## lanthanum vanadium oxide La3V2O7 (space group I4/mmm, tetragonal)
GGA-PBEsol results
remark: not the ground state; doubtful
unit-cell volume: 296.1 Å³
number of formula units Z: 2

## rubidium thallium iodide Rb2TlI3 (space group Immm, orthorhombic)
HISS+SOC results
unit-cell volume (12 atoms): 577.1 Å³

## CoMg (space group Pm-3m)
r²SCAN results
remark: doubtful
unit-cell volume (2 atoms): 28.18 Å³

## intermetallic LuNi2CuZn2 (space group Cmmm, orthorhombic)
r²SCAN results
unit-cell volume: 171.5 Å³
number of atoms in the cell: 12

## thallium copper beryllium telluride TlCuBe2Te4 (space group Pc, monoclinic)
r²SCAN results
unit-cell volume (Z = 2): 425.9 Å³

## Si5C3 (space group P-4m2, tetragonal)
GFN1-xTB (tight binding) results
unit-cell volume (Z = 1): 114.4 Å³

## intermetallic TaW3 (space group Immm, orthorhombic)
r²SCAN results
unit-cell volume (Z = 2): 130.6 Å³

## AlBN2 (space group P-3m1, trigonal)
rVV10 results
unit-cell volume (8 atoms): 89.37 Å³

## intermetallic AgCu2Al3 (space group Fmm2, orthorhombic)
r²SCAN results
unit-cell volume: 353.7 Å³
number of atoms in the cell: 24

## intermetallic ScTa2In3 (space group Cmmm, orthorhombic)
r²SCAN results
unit-cell volume (12 atoms): 242.2 Å³
volume per atom: 20.18 Å³

## TiAl3-type TaNi3
EAM (force field) results
unit-cell volume (8 atoms): 94.83 Å³

## niobium molybdenum carbide Nb2Mo2C3 (space group C2/c, monoclinic)
r²SCAN results
unit-cell volume (28 atoms): 337.1 Å³

## Al3PAs2 (space group Cc, monoclinic)
PET-OMat-S (machine-learned potential) results
unit-cell volume (24 atoms): 542.4 Å³
volume per atom: 22.60 Å³

## rock-salt InAs (space group Fm-3m, cubic)
GGA-PBEsol results
unit-cell volume: 179.6 Å³
number of formula units Z: 4

## intermetallic Ti6Zn5In (space group Immm, orthorhombic)
r²SCAN results
unit-cell volume (24 atoms): 384.7 Å³

## Cs3IrSn12 (space group Fm-3)
r2SCAN+rVV10 results
unit-cell volume (64 atoms): 2505 Å³

## Sr6Sb2AsBr3 (space group C2/m, monoclinic)
GGA-PBEsol results
unit-cell volume (24 atoms): 823.5 Å³

## strontium hafnium lead oxide Sr2HfPbO6 (space group I4/m, tetragonal)
AM05 results
unit-cell volume: 284.7 Å³
number of atoms in the cell: 20

## potassium cadmium phosphide K4CdP2 (space group R-3m, rhombohedral)
revTPSS results
unit-cell volume (hexagonal axes): 771.5 Å³
number of formula units Z: 3
volume per atom: 36.74 Å³

## zinc sulfide ZnS (space group Imm2, orthorhombic)
r²SCAN results
unit-cell volume (Z = 2): 78.15 Å³

## ZrP2S6 (space group Fdd2, orthorhombic)
GGA-PBEsol results
unit-cell volume: 1978 Å³
number of formula units Z: 8
volume per atom: 27.47 Å³

## gold aluminum selenide AuAlSe2 (space group R-3m, rhombohedral)
GGA-PBEsol results
unit-cell volume (hexagonal axes): 270.7 Å³
number of atoms in the cell: 12

## ordered Cd0.6Hg0.4S0.2Te0.8 (space group R3m, rhombohedral)
Stillinger-Weber (force field) results
unit-cell volume (hexagonal axes): 957.3 Å³
number of atoms in the cell: 30

## intermetallic Zr3Ir2PdAl3 (space group P-62m, hexagonal)
r²SCAN results
unit-cell volume: 156.6 Å³
number of formula units Z: 1
volume per atom: 17.40 Å³

## Y2GeI2 (space group R-3m, rhombohedral)
rev-vdW-DF2 results
unit-cell volume (hexagonal axes, Z = 3): 482.1 Å³
volume per atom: 32.14 Å³

## intermetallic K2BiPb3 (space group R-3m, rhombohedral)
PET-OMat-S (machine-learned potential) results
unit-cell volume (hexagonal axes): 664.3 Å³
number of atoms in the cell: 18
volume per atom: 36.91 Å³

## Ba2CN2F2 (space group P-3m1, trigonal)
B1WC results
unit-cell volume: 136.8 Å³
number of formula units Z: 1
volume per atom: 19.54 Å³

## Cu6CrO8Cl (space group Fm-3m, cubic)
r²SCAN results
unit-cell volume: 720.0 Å³
number of atoms in the cell: 64

## intermetallic Zr3Fe8Al (space group R3m, rhombohedral)
r²SCAN results
unit-cell volume (hexagonal axes): 515.2 Å³
number of formula units Z: 3
volume per atom: 14.31 Å³

## intermetallic Sr2Au2Bi (space group Immm, orthorhombic)
r2SCAN+rVV10 results
unit-cell volume (Z = 2): 280.3 Å³
volume per atom: 28.03 Å³

## Li2MgIn (space group Fm-3m)
LDA results
unit-cell volume: 275.8 Å³
number of formula units Z: 4

## titanium niobium copper silicide TiNbCu2Si4 (space group P4mm, tetragonal)
PET-OMAD-S (machine-learned potential) results
unit-cell volume (Z = 1): 108.5 Å³